First-principles data

- Sb$_{2}$AsS$_{2}$ (#12): r2SCAN+SOC (remark: The undoped crystal's own electrons and holes change the coefficient by 10 μV/K or more up to 10¹⁸ per cm³ at 600 K and up to 10¹⁹ at 900 K, and the second set's often at heavier doping and lower temperature too. Those values, of which some even have their sign reversed, hang on the gap, and on giving electrons and holes the same relaxation time. r2SCAN usually makes a gap too narrow. HSE06 gives these bands a gap of 0.59 eV) undoped Seebeck coefficient (third, 300 K) 70 μV/K, undoped Seebeck coefficient (third, 600 K) 78 μV/K, undoped Seebeck coefficient (third, 900 K) 86 μV/K
- Ca$_{3}$Mg$_{2}$V$_{3}$O$_{12}$ (#142): HSE06 theoretical least direct gap 2.07 eV